formula, symmetry, functional, formation energy [eV per atom]
Ga₄Ti₂La, I4/mmm, LDA, -0.54
TiCoN₂, I4̄2d, r2SCAN, -0.86